First-principles data

Sn6Ir5Mn (P-31m), middle one of the dopant pairs by HSE06 hybrid DFT (remark: doubtful: it includes the strain energy of another functional's geometry) → pairwise interaction energy ΔE_int (positive = repulsive) -0.078 eV
Ta6GeSe11 (P3), distant dopant pair by r2SCAN+D3(BJ)-ATM+SOC (remark: doubtful: it includes the strain energy of another functional's geometry) → pairwise interaction energy ΔE_int (positive = repulsive) 0.187 eV
Mo5VTa6C2N6 (Cm), close dopant pair by PET-OMAD-S (machine-learned potential) → pairwise interaction energy ΔE_int (positive = repulsive) -0.796 eV
Zn11CdS2Se10 (R3), far pair by vdW-DF-cx (remark: doubtful: it includes the strain energy of another functional's geometry) → pairwise interaction energy ΔE_int (positive = repulsive) 0.042 eV